First-principles data

According to r²SCAN, AlAuMgCa [C2/m] has a states at the Fermi level of 0.39 per eV per atom.

According to PBEsol, IrFe$_2$Rh$_6$Ti$_3$ [C2/m] has a magnetic moment of 0.38 μB/atom.

According to r²SCAN, Ag2CdSiTeS3 [Cm] has an energy above hull of 72 meV/atom, a cohesive energy of 3.29 eV/atom, a density of 4.98 g/cm³ and a formation energy with spin-orbit coupling of -0.456 eV/atom.

According to r²SCAN, the (11-20) surface of YInO3 [P63cm] has a surface energy of 1.03 J/m2.

According to r2SCAN+U, CuMnVO4 [Cmcm] has a mean Bader charge (Cu) of 0.82 e, a mean Bader charge (Mn) of 1.62 e, a mean Bader charge (V) of 2.22 e and a mean Bader charge (O) of -1.16 e.

According to r2SCAN+rVV10, Ba2RhGa [R3m] has a field gradient Vzz (Rh) of 6.75 ×10²¹ V/m², a field gradient's asymmetry (Rh) of 0.00, a field gradient Vzz (Ga) of 9.43 ×10²¹ V/m², a field gradient's asymmetry (Ga) of 0.00, a quadrupole coupling size (Ga) of 39.0 MHz and a highest NQR line (Ga) of 19.5 MHz.

According to r²SCAN, a crystalline NbWC$_2$ gate electrode on a-HfO$_2$ (remark: a learned potential made the glass; this method failed its lab check) has an effective work function of 4.042 eV.

According to r2SCAN+rVV10, C$_{10}$H$_{11}$N$_3$O [Cc] has a field gradient Vzz (O) of -15.2 ×10²¹ V/m², a field gradient's asymmetry (O) of 0.23, a quadrupole coupling size (O) of 9.39 MHz and a highest NQR line (O) of 2.79 MHz.

According to r2SCAN+U, MoTaSr$_2$O$_6$ [P2$_1$/c] has a volume of 13.1 Å³/atom.

At the r2SCAN+U+rVV10 level, CoTl$_2$Br$_4$ [P2$_1$/m] shows a bulk modulus of 17 GPa.

At the r2SCAN shifted to the HSE06 gap level, MgBeB14 [Imma] shows a refractive index at long wavelengths of 2.97, an electronic permittivity of 8.81, a refractive index at 589 nm of 3.18, a birefringence at long wavelengths of 0.054, a birefringence at 589 nm of 0.077 and an onset of direct absorption at 1 per μm of 2.51 eV.

According to r2SCAN with spin–orbit coupling, ZnHfPN [R$\bar{3}$m] (remark: The undoped crystal's own electrons and holes change the coefficient by 10 μV/K or more up to 10¹⁹ per cm³ at 600 K and up to 10²⁰ at 900 K, and the second set's often at heavier doping and lower temperature too. Those values hang on the gap, and on giving electrons and holes the same relaxation time. r2SCAN usually makes a gap too narrow. HSE06 gives these bands a gap of 0.78 eV) has a undoped conductivity over relaxation time (300 K) of 0.0031 ×10¹⁸ per Ω m s, a undoped conductivity over relaxation time (600 K) of 0.27 ×10¹⁸ per Ω m s and a undoped conductivity over relaxation time (900 K) of 1.5 ×10¹⁸ per Ω m s.

According to PBEsol, Al$_2$Mn$_2$La$_2$C [C2/m] has a volume of 18.8 Å³/atom.

According to SevenNet-l3i5 (machine-learned potential), HgPb3S3Se [R3m] has a volume of 26.3 Å³/atom.

At the r²SCAN level, Ba3CaTiWO9 [P63mc] shows an energy above hull of 20 meV/atom, a cohesive energy of 6.26 eV/atom, a density of 6.12 g/cm³ and a formation energy with spin-orbit coupling of -3.161 eV/atom.

According to r2SCAN with spin–orbit coupling, GaSbO$_3$ [Pcca] has a valence spin splitting of 0.00 meV, a valence spin splitting coefficient α of 0.00 eV Å, a conduction spin splitting of 0.00 meV and a conduction spin splitting coefficient α of 0.00 eV Å.

According to r²SCAN, orthorhombic PdSi has a states at the Fermi level per eV per atom of its element (Pd 4d) of 0.16 and a states at the Fermi level per eV per atom of its element (Si 3p) of 0.24.

At the r²SCAN level, Y3Mg2Pd3In [Amm2] shows an electrons per atom (filled shells, In 5p) of 2.6 and a band centre from the Fermi level (filled shells, In 5p) of -2.39 eV.

According to r²SCAN, NiDySb$_2$ (102) [P4/nmm] (no spin) has a surface energy of 0.91 J/m2.

According to r²SCAN, HfNpN$_2$Te [P2$_1$/m] has an electron mass (along b) of 5.8 m_e, an electron mass (at 9° from [10−1]) of 7.0 m_e and an electron mass (at 15° from [101]) of 22 m_e.

At the r²SCAN level, a TaSn$_2$ contact to GaN(0001) shows an interface energy of 1.69 J/m².

At the HSE06 level, VTiO$_4$ (110) [Pmma] (5.3 Å film) shows a largest spin moment on one atom of 1.423 μB.

At the r2SCAN+U+rVV10 shifted to the HSE06 gap level, MnSbO4 [Cmmm] shows a refractive index at long wavelengths of 2.05, an electronic permittivity of 4.19, a refractive index at 589 nm of 2.10, a birefringence at long wavelengths of 0.260, a birefringence at 589 nm of 0.277 and a Abbe number of 23.

At the RPA+ on r2SCAN's orbitals level, migration of the argon interstitial in monoclinic HfO$_2$ (net charge 0) (remark: this method missed its lab check) shows a migration barrier (within the (1 0 0) plane) of 2.69 eV.

According to PET-OMat-S (machine-learned potential), ZnAu$_2$Cl$_4$ [I$\bar{4}$2m] has a lowest optical phonon at the zone centre (negative if imaginary) of -50.30 cm⁻¹.

At the r²SCAN level, AlGa$_2$PSb$_2$ [I$\bar{4}$m2] shows a volume of 21.2 Å³/atom.

At the PBEsol level, CuCoO$_4$ [Cmmm] shows a calculated band gap of 0.00 eV.

At the r2SCAN+rVV10 level, Ag$_4$Sr$_2$GeSb$_3$ [P$\bar{4}$m2] shows a mean Bader basin volume (Sr) of 20.4 Å³, a mean Bader basin volume (Ag) of 22.4 Å³, a mean Bader basin volume (Ge) of 23.8 Å³ and a mean Bader basin volume (Sb) of 30.6 Å³.

According to HSE06, SnMnSr$_3$O$_7$ [I4mm] has a calculated least direct gap of 1.80 eV and a calculated band gap with spin-orbit coupling of 1.80 eV.

According to r²SCAN, ZnMg$_4$Ca$_2$ [R$\bar{3}$m] has a colour CIELAB (L*) of 89, a colour CIELAB (a*) of 2, a colour CIELAB (b*) of -1 and a colour CIELAB (C*) of 3.

At the r2SCAN+rVV10 level, Ru$_2$Cs$_4$OCl$_{10}$ [Pbca] shows an electron density of states mass of 23 m_e, an effective density of conduction states at 300 K of 2.8e+21 per cm³, a distance to the next conduction band of 0.00 eV, a hole mass of 17 m_e, a hole density of states mass of 7.7 m_e and an effective density of valence states at 300 K of 5.3e+20 per cm³.

At the r²SCAN level, Ga$_2$Pd$_4$YCa [P$\bar{6}$m2] shows a mean Bader charge (Ca) of 1.40 e, a mean Bader charge (Y) of 1.78 e, a mean Bader charge (Pd) of -0.92 e and a mean Bader charge (Ga) of 0.24 e.